First-principles data

[DFT (PBEsol)] Ta2Mn4FeIr (Pm) (remark: not the ground state): cell volume = 103.5 Å³, number of atoms in the cell = 8